At the r2SCAN+rVV10 and r2SCAN level, Ag1 Ge1 In1 Se4 [I-4] shows a frequency of the strongest IR mode of 264 cm-1, a maximum IR mode intensity of 318 km/mol, an IR intensity summed over all modes of 1067 km/mol and an ω$_{LO}$,max of 289 cm-1.
At the r2SCAN and HSE06 level, Cu2 Ge1 Mn1 S4 [I-42m] shows a frequency of the strongest IR mode of 362 cm-1, a maximum IR mode intensity of 548 km/mol, an IR intensity summed over all modes of 1704 km/mol and an ω$_{LO}$,max of 387 cm-1.
At the r2SCAN+rVV10 and r2SCAN level, Ba2 Bi1 Ca2 O1 Sb1 [I4mm] shows a frequency of the strongest IR mode of 254 cm-1, a maximum IR mode intensity of 1311 km/mol, an IR intensity summed over all modes of 3289 km/mol and an ω$_{LO}$,max of 330 cm-1.
According to PBEsol+U, Ba3 Ca1 O6 Rh1 [R-3c] has a frequency of the strongest IR mode of 441 cm-1, a maximum IR mode intensity of 1739 km/mol, an IR intensity summed over all modes of 8062 km/mol and an ω$_{LO}$,max of 559 cm-1.
At the r2SCAN and HSE06 level, Ba2ScRuO6 [Fm-3m] shows a frequency of the strongest IR mode of 258 cm-1, a maximum IR mode intensity of 8478 km/mol, an IR intensity summed over all modes of 15488 km/mol and an ω$_{LO}$,max of 717 cm-1.
According to r2SCAN+rVV10 and r2SCAN, Be1 Hg1 Te2 [Cm] has a frequency of the strongest IR mode of 389 cm-1, a maximum IR mode intensity of 258 km/mol, an IR intensity summed over all modes of 1144 km/mol and an ω$_{LO}$,max of 461 cm-1.
At the r2SCAN level, Be1 Cd1 S2 [Pna2$_1$] shows a frequency of the strongest IR mode of 509 cm-1, a maximum IR mode intensity of 393 km/mol, an IR intensity summed over all modes of 1882 km/mol and an ω$_{LO}$,max of 589 cm-1.
According to r2SCAN and HSE06, Pd2AuF8 [C2/m] has a frequency of the strongest IR mode of 516 cm-1, a maximum IR mode intensity of 1518 km/mol, an IR intensity summed over all modes of 3109 km/mol and an ω$_{LO}$,max of 603 cm-1.
At the r2SCAN+rVV10 and PBEsol+U level, CrSbS4 [C2/m] shows a frequency of the strongest IR mode of 280 cm-1, a maximum IR mode intensity of 437 km/mol, an IR intensity summed over all modes of 1735 km/mol and an ω$_{LO}$,max of 381 cm-1.
According to r2SCAN, Ca2 O1 P2 Sr2 [I4/mmm] has a frequency of the strongest IR mode of 172 cm-1, a maximum IR mode intensity of 1864 km/mol, an IR intensity summed over all modes of 4667 km/mol and an ω$_{LO}$,max of 456 cm-1.